Formula  Space group  Functional  Result
La3InO6  Cmc21  DFT-r2SCAN  rms displacement along one axis at 0 K (La) 0.033 Å; rms displacement along one axis at 0 K (In) 0.036 Å; rms displacement along one axis at 0 K (O) 0.060 Å
MgPd3O6  Cmmm  DFT-r2SCAN  rms displacement along one axis at 0 K (Mg) 0.059 Å; rms displacement along one axis at 0 K (Pd) 0.029 Å; rms displacement along one axis at 0 K (O) 0.050 Å
SrCrF4  I4/mcm  r2SCAN+U  rms displacement along one axis at 0 K (Sr) 0.040 Å; rms displacement along one axis at 0 K (Cr) 0.047 Å; rms displacement along one axis at 0 K (F) 0.067 Å
BaMg5As4  P-3m1  DFT-r2SCAN  rms displacement along one axis at 0 K (Ba) 0.039 Å; rms displacement along one axis at 0 K (Mg) 0.062 Å; rms displacement along one axis at 0 K (As) 0.043 Å
Ba(OH)Br·2H2O  P4/nmm  r2SCAN+rVV10  rms displacement along one axis at 0 K (Ba) 0.041 Å; rms displacement along one axis at 0 K (O) 0.072 Å; rms displacement along one axis at 0 K (H) 0.139 Å; rms displacement along one axis at 0 K (Br) 0.050 Å
Ba2Fe(BO3)2  P-1  r2SCAN+U  rms displacement along one axis at 0 K (Ba) 0.037 Å; rms displacement along one axis at 0 K (Fe) 0.044 Å; rms displacement along one axis at 0 K (B) 0.053 Å; rms displacement along one axis at 0 K (O) 0.061 Å
SnBr2  Pnma  r2SCAN+rVV10  rms displacement along one axis at 0 K (Sn) 0.051 Å; rms displacement along one axis at 0 K (Br) 0.053 Å
YAl2Ge2  P-3m1  DFT-r2SCAN  rms displacement along one axis at 0 K (Y) 0.041 Å; rms displacement along one axis at 0 K (Al) 0.055 Å; rms displacement along one axis at 0 K (Ge) 0.042 Å
SrSi2O5  Cmce  DFT-r2SCAN  rms displacement along one axis at 0 K (Sr) 0.040 Å; rms displacement along one axis at 0 K (Si) 0.039 Å; rms displacement along one axis at 0 K (O) 0.050 Å
LiCa2SiN3  P21/c  DFT-r2SCAN  rms displacement along one axis at 0 K (Li) 0.083 Å; rms displacement along one axis at 0 K (Ca) 0.049 Å; rms displacement along one axis at 0 K (Si) 0.042 Å; rms displacement along one axis at 0 K (N) 0.058 Å
Y3AgSiS7  P63  DFT-r2SCAN  rms displacement along one axis at 0 K (Ag) 0.043 Å; rms displacement along one axis at 0 K (Y) 0.042 Å; rms displacement along one axis at 0 K (Si) 0.047 Å; rms displacement along one axis at 0 K (S) 0.051 Å
Na6CdO4  P42/nmc  DFT-r2SCAN  rms displacement along one axis at 0 K (Na) 0.063 Å; rms displacement along one axis at 0 K (Cd) 0.040 Å; rms displacement along one axis at 0 K (O) 0.061 Å